First-principles data

(011) InHg6AgSi4O4F24 surface in #1 by DFT (r2SCAN) => γ_surf 0.41 J/m²
(010) Pt3Ge2 surface in #62, Ge termination above 2 Pt by DFT (r2SCAN) => γ_surf 1.57 J/m²
(100) Ga2In3AsSb4 surface in #44, film 8.9 angstroms in thickness by r2SCAN+D4 => γ_surf 0.58 J/m²
(010) Cu3Ca2Si surface in #8, Cu3Ca2Si termination above Cu3Ca2Si by DFT (r2SCAN) => γ_surf 1.10 J/m²
(100) CuLi4NCl2 surface in #71, film 7.2 angstroms in thickness by MACE-MPA-0+D3(BJ) (machine-learned potential) => γ_surf 0.96 J/m²
(110) AgC6F5 surface in #63 by r2SCAN+rVV10 => γ_surf 0.17 J/m²
(210) SnGa2ZnN4 surface in #7 by DFT (r2SCAN) => γ_surf 1.75 J/m²
(211) cubic CaGeO3 perovskite surface in #221 by r2SCAN+rVV10 => γ_surf 1.29 J/m²
(10-12) MoTiC2 surface in #194 by DFT (r2SCAN) => γ_surf 2.79 J/m²
YTh2Si2 in P4/mbm, (310) surface by DFT (r2SCAN) => γ_surf 1.33 J/m²
(001) Ir4BaSi4 surface in #87, film 4.1 angstroms in thickness by DFT-PBEsol => γ_surf 1.69 J/m²
(001) Zr3P surface in #86 by DFT (r2SCAN) => γ_surf 1.88 J/m²
(101) LaSbS surface in #129, S termination above Sb by r2SCAN+rVV10 => γ_surf 0.79 J/m²
(110) Au6MgY2 surface in #139 by DFT (r2SCAN) => γ_surf 0.87 J/m²
(110) thiospinel Co2ZnS4 surface, spin polarisation off by DFT (r2SCAN) (remark: may be polar) => γ_surf 1.09 J/m²
(100) SnGaBa2As surface in #11, film 7.5 angstroms in thickness by SevenNet-0 (machine-learned potential) => γ_surf 0.22 J/m²
(0001) Ru2Mo surface in #194, film 19.6 angstroms in thickness by rMS-RPBEl => γ_surf 2.22 J/m²
(001) CuAu-ordered AlInAs2 surface in #115, half a layer of In termination above As by r2SCAN+rVV10 => γ_surf 1.02 J/m²
(110) NiFeY6 surface in #11 by DFT (r2SCAN) => γ_surf 1.12 J/m²
(100) CdZn2Te3 surface in #36, film 13.1 angstroms in thickness by bond-order (force field) => γ_surf 0.71 J/m²
(102) MgLi2Se2 surface in #137 by r2SCAN+rVV10 => γ_surf 0.49 J/m²
(011) Ga2Ba4O7 surface in #14 by DFT (r2SCAN) => γ_surf 0.83 J/m²
(100) ZnCd2SeTe2 surface in #36, film 13.2 angstroms in thickness by PET-OMAD-S (machine-learned potential) => γ_surf 0.25 J/m²
(112) beta-cristobalite-type GeO2 surface in #122 by DFT (r2SCAN) => γ_surf 1.27 J/m²
bowieite (Rh2S3), (010) slab, S termination above 2 S by DFT (r2SCAN) => γ_surf 1.25 J/m²
(100) SnRhSr surface in #129, film 9.0 angstroms in thickness by DFT (r2SCAN) => γ_surf 0.71 J/m²
(001) RhIr2La4 surface in #12, film 12.6 angstroms in thickness by DFT (r2SCAN) => γ_surf 0.68 J/m²
(100) Cu2Li4AsP surface in #31 by DFT (r2SCAN) => γ_surf 0.52 J/m²
(10-10) PbK2F6 surface in #164 by DFT (r2SCAN) (remark: perhaps lowered by a distortion) => γ_surf 0.21 J/m²
(110) Zr3N4 surface in #65 by DFT (r2SCAN) (remark: perhaps lowered by a distortion) => γ_surf 0.84 J/m²
(111) TlKSe3 surface in #36 by DFT (r2SCAN) => γ_surf 0.20 J/m²
KZnBi in P-6m2, (11-22) surface by RPBE => γ_surf 0.20 J/m²